| crystal | space group | case | theory | lowest energy found at a separation of 3.23 Å relative to the nearest-neighbor pair (charge state -1) [eV] | lowest energy found at a separation of 3.73 Å relative to the nearest-neighbor pair (charge state -1) [eV] | lowest energy found at a separation of 3.74 Å relative to the nearest-neighbor pair (charge state -1) [eV] | lowest energy found at a separation of 4.54 Å relative to the nearest-neighbor pair (charge state -1) [eV] |
|---|---|---|---|---|---|---|---|
| wurtzite GaN | P63mc | B on Ga's site next to C on N's site | DFT-r2SCAN | 0.39 | 0.28 | 0.24 | 0.17 |